We ran r2SCAN on BaIr2Ga5 (space group Immm) (remark: metallic, and in good metals electrons carry most of the heat) and found that its B/G is 1.31, its longitudinal speed of sound is 3.24 km/s, its transverse wave speed c_T is 1.99 km/s, its mean sound speed is 2.20 km/s, its Debye characteristic temperature is 239 K and its minimum phonon thermal conductivity is 0.54 W m⁻¹ K⁻¹.
When MgFeRh4Zn2 (space group P4/mmm) is calculated with r2SCAN (remark: metallic, and in good metals electrons carry most of the heat), the B/G is 2.16, the longitudinal speed of sound is 5.52 km/s, the transverse wave speed c_T is 2.96 km/s, the mean sound speed is 3.30 km/s, the Debye characteristic temperature is 412 K and the minimum phonon thermal conductivity is 1.1 W m⁻¹ K⁻¹.
When Na3CaMg3AlF14 (space group R-3m) is calculated with r2SCAN, the B/G is 1.65, the longitudinal speed of sound is 6.82 km/s, the transverse wave speed c_T is 3.95 km/s, the mean sound speed is 4.38 km/s, the Debye characteristic temperature is 573 K and the minimum phonon thermal conductivity is 1.6 W m⁻¹ K⁻¹.
We ran r2SCAN on CaY₃Al₈ (space group R3m, no. 160) (remark: metallic, and in good metals electrons carry most of the heat) and found that its B/G is 1.31, its longitudinal speed of sound is 6.70 km/s, its transverse wave speed c_T is 4.12 km/s, its mean sound speed is 4.55 km/s, its Debye characteristic temperature is 495 K and its minimum phonon thermal conductivity is 1.1 W m⁻¹ K⁻¹.
We ran r2SCAN on TbMnGe (space group Pnma, no. 62) (remark: metallic, and in good metals electrons carry most of the heat) and found that its B/G is 1.38, its longitudinal speed of sound is 4.53 km/s, its transverse wave speed c_T is 2.75 km/s, its mean sound speed is 3.04 km/s, its Debye characteristic temperature is 333 K and its minimum phonon thermal conductivity is 0.76 W m⁻¹ K⁻¹.
When alpha-Zr(SO₄)₂ is calculated with r2SCAN, the B/G is 2.00, the longitudinal speed of sound is 6.15 km/s, the transverse wave speed c_T is 3.37 km/s, the mean sound speed is 3.76 km/s, the Debye characteristic temperature is 492 K and the minimum phonon thermal conductivity is 1.4 W m⁻¹ K⁻¹.
When YO (space group Fddd, no. 70) is calculated with r2SCAN (remark: metallic, and in good metals electrons carry most of the heat), the B/G is 1.97, the longitudinal speed of sound is 5.50 km/s, the transverse wave speed c_T is 3.03 km/s, the mean sound speed is 3.38 km/s, the Debye characteristic temperature is 369 K and the minimum phonon thermal conductivity is 0.87 W m⁻¹ K⁻¹.
When Ba₂AlCrTe₅ (space group Cmc2₁, no. 36) is calculated with r²SCAN+rVV10, the B/G is 1.92, the longitudinal speed of sound is 3.21 km/s, the transverse wave speed c_T is 1.78 km/s, the mean sound speed is 1.99 km/s, the Debye characteristic temperature is 184 K and the minimum phonon thermal conductivity is 0.36 W m⁻¹ K⁻¹.
We ran r2SCAN on LaNbO4 (space group I41/amd) and found that its B/G is 3.27, its longitudinal speed of sound is 5.73 km/s, its transverse wave speed c_T is 2.67 km/s, its mean sound speed is 3.00 km/s, its Debye characteristic temperature is 351 K and its minimum phonon thermal conductivity is 0.95 W m⁻¹ K⁻¹.
When Ti5Ga3 (space group I4/mcm) is calculated with r2SCAN (remark: metallic, and in good metals electrons carry most of the heat), the B/G is 1.66, the longitudinal speed of sound is 6.23 km/s, the transverse wave speed c_T is 3.60 km/s, the mean sound speed is 4.00 km/s, the Debye characteristic temperature is 470 K and the minimum phonon thermal conductivity is 1.2 W m⁻¹ K⁻¹.
When MgGaN (space group P4/nmm, no. 129) is calculated with r2SCAN (remark: metallic, and in good metals electrons carry most of the heat), the B/G is 1.49, the longitudinal speed of sound is 6.76 km/s, the transverse wave speed c_T is 4.03 km/s, the mean sound speed is 4.46 km/s, the Debye characteristic temperature is 572 K and the minimum phonon thermal conductivity is 1.5 W m⁻¹ K⁻¹.
We ran r2SCAN on ZrRh₆Al₅ (space group Cmmm, no. 65) (remark: metallic, and in good metals electrons carry most of the heat) and found that its B/G is 2.66, its longitudinal speed of sound is 6.08 km/s, its transverse wave speed c_T is 3.04 km/s, its mean sound speed is 3.41 km/s, its Debye characteristic temperature is 422 K and its minimum phonon thermal conductivity is 1.2 W m⁻¹ K⁻¹.